Simulation summary

Crystal	Symmetry	Case	Functional	Remark	Result
YP5	P21/m	O on P's site, site 4f at 0.29 0.53 0.4	hybrid DFT (HSE06)	-	transition level ε(0/+) measured from the VBM 0.67 eV; transition level ε(0/+) measured down from the CBM 0.04 eV
Ru2ZnIn4Sn	P42/m	-	hybrid DFT (HSE06)	-	calculated minimum direct band gap 0.90 eV; ρ<sub>calc</sub> 8.15 g/cm3; energy above the convex hull of competing phases 5 meV per atom
orthorhombic Mg<sub>2</sub>TaN<sub>3</sub>	Cmc2<sub>1</sub>, orthorhombic	holes	r²SCAN with spin–orbit coupling	-	thermopower at 300 K for a doping level of 1e+18 cm⁻³ 695 μV/K; thermopower at 300 K for a doping level of 1e+19 cm⁻³ 497 μV/K; thermopower at 300 K for a doping level of 1e+20 cm⁻³ 302 μV/K; thermopower at 300 K for a doping level of 1e+21 cm⁻³ 126 μV/K
Nb2Mo3Ru3	Cmmm	-	DFT (r2SCAN)	-	average DOS within approximately ±0.2 eV of the Fermi level 0.891 states/eV per atom
Ga2SnTe	I-42d	at 300 K	r²SCAN+rVV10	-	lattice thermal conductivity κ<sub>L</sub> 9.3 W/(m·K); k<sub>L</sub> (no isotope scattering) 9.5 W/(m·K); lattice thermal conductivity at a grain size of 100 nm 4.0 W/(m·K); lattice thermal diffusivity (D<sub>lat</sub>) 6.9 mm²/s; constant-volume volumetric heat capacity ρc_v 1.35 MJ/(m³ K); heat-capacity-weighted anharmonic phonon linewidth as a percentage of frequency 1.2
triclinic C<sub>3</sub>H<sub>4</sub>LiN<sub>7</sub>O	P-1, triclinic	holes	r²SCAN with spin–orbit coupling	-	maximum PF/τ at 300 K 12 ×10¹⁰ W/(m K² s); maximum PF/τ at 600 K 16 ×10¹⁰ W/(m K² s); maximum PF/τ at 900 K 18 ×10¹⁰ W/(m K² s)
triclinic Tl<sub>2</sub>FePuO<sub>8</sub>	P-1, triclinic	-	hybrid DFT (HSE06)	-	calculated electronic band gap 1.36 eV
orthorhombic Tb<sub>3</sub>Rh<sub>3</sub>Ga<sub>8</sub>	Immm, orthorhombic	-	DFT (r2SCAN)	-	elastic modulus c<sub>44</sub> 51.3 GPa; elastic modulus c<sub>55</sub> 77.4 GPa; elastic modulus c<sub>66</sub> 57.9 GPa
WSb3(PO4)6	R3	-	r²SCAN+U	-	electric field gradient V<sub>zz</sub> at W 1.57 ×10²¹ V/m²; W-site field-gradient asymmetry parameter 0.00
orthorhombic Sr<sub>2</sub>TaN<sub>3</sub>	Cmcm, orthorhombic	-	DFT (r2SCAN)	-	hole effective mass along c 0.36 m_0; hole eff. mass (b direction) 0.76 m_0; hole effective mass along the a axis 12 m_0
tetragonal SrNi<sub>2</sub>P<sub>2</sub>	I4/mmm, tetragonal	-	DFT (r2SCAN)	-	volume 16.8 Å3/atom
orthorhombic SrRhO<sub>3</sub>	Cmcm, orthorhombic	-	DFT (r2SCAN)	-	elastic modulus c<sub>11</sub> 355 GPa; elastic modulus c<sub>12</sub> 94.7 GPa; elastic modulus c<sub>13</sub> 77.5 GPa; elastic modulus c<sub>22</sub> 215 GPa; elastic modulus c<sub>23</sub> 133 GPa; elastic modulus c<sub>33</sub> 334 GPa
ZnTiIrGa	F-43m	-	DFT (PBEsol)	doubtful: the cell is unstable against strain in DFT	elastic stiffness c11 168.9 GPa; elastic stiffness c12 192.4 GPa; elastic stiffness c44 99.04 GPa
Sc8CP3Se4	R-3m	-	DFT (r2SCAN)	-	B<sub>0</sub> 100 GPa
monoclinic Dy<sub>2</sub>OS<sub>2</sub>	P2<sub>1</sub>/c, monoclinic	missing O atom	DD-RSH-CAM	further charges may be stable; 4f levels left out	transition level ε(+/2+) measured from the VBM 2.06 eV; transition level ε(+/2+) measured down from the CBM 1.90 eV; transition level ε(0/+) measured from the VBM 2.83 eV; transition level ε(0/+) measured down from the CBM 1.13 eV
monoclinic Li<sub>2</sub>MnSiO<sub>4</sub>	Pc, monoclinic	-	r²SCAN+U	-	average phonon frequency of the Li atoms 413 1/cm; average phonon frequency of the Mn atoms 203 1/cm; average phonon frequency of the Si atoms 578 1/cm; average phonon frequency of the O atoms 481 1/cm
tetragonal Mg<sub>5</sub>TeSe<sub>4</sub>	I-4m2, tetragonal	-	r²SCAN+rVV10	-	G 16.1 GPa; elastic modulus 43.4 GPa; Poisson ratio 0.35; ρ<sub>calc</sub> 3.43 g/cm3; inverse volume compressibility 48.0 GPa; universal anisotropy index (5G_V/G<sub>R</sub> + K<sub>V</sub>/K<sub>R</sub> − 6) 1.2
rhombohedral Y<sub>2</sub>CBr<sub>2</sub>	R-3m, rhombohedral	sheared by +3.6% between the [11-20] and [0001] axes	rVV10	-	lowest zone-center optical phonon frequency (negative if imaginary) 74.14 1/cm
monoclinic Rb<sub>2</sub>PbSn<sub>2</sub>S<sub>4</sub>	C2/m, monoclinic	-	r²SCAN+rVV10	-	electron effective mass m* 0.51 m_0
CeFe2TiO6	P2_1/c	-	r²SCAN+U	-	E<sub>f</sub> -2.58 eV atom⁻¹
monoclinic Ni(H<sub>2</sub>PO<sub>4</sub>)<sub>2</sub>·2H<sub>2</sub>O	P2<sub>1</sub>/c, monoclinic	-	r²SCAN+U+rVV10	-	elastic modulus c<sub>11</sub> 84.2 GPa; elastic modulus c<sub>12</sub> 45.2 GPa; elastic modulus c<sub>13</sub> 30.7 GPa; elastic modulus c<sub>22</sub> 111 GPa; elastic modulus c<sub>23</sub> 51.0 GPa; elastic modulus c<sub>33</sub> 101 GPa
C12H10CoN8	P-1	-	r²SCAN+rVV10 shifted to the HSE06 gap	-	direct-transition absorption onset at α = 1 × 10⁴ cm⁻¹ 2.82 eV; calculated energy difference ΔE (absorption onset minus band gap) 0.05 eV; direct-transition absorption onset at α = 10 × 10⁴ cm⁻¹ 3.77 eV; optical absorption coefficient for vertical transitions at a wavelength of 589 nm 0.00 per μm; ideal solar cell efficiency for a 0.5 μm thick absorber with direct absorption only 4.9 %
Cs2La2ZnCdSe6	Amm2	-	PET-OMat-S+D3(BJ) (machine-learned potential)	-	lowest zone-center optical phonon frequency (negative if imaginary) 27.82 1/cm
rhombohedral RbBa<sub>3</sub>BiO<sub>6</sub>	R-3c, rhombohedral	-	DFT (r2SCAN)	-	electron density-of-states effective mass 0.54 m_0; effective DOS N<sub>c</sub> (T = 300 K) 9.9e+18 per cm³; spacing of the two lowest CBs 0.74 eV; effective hole mass 6.1 m_0; valence-band density-of-states effective mass 9.7 m_0; valence-band effective DOS at 300 K 7.5e+20 per cm³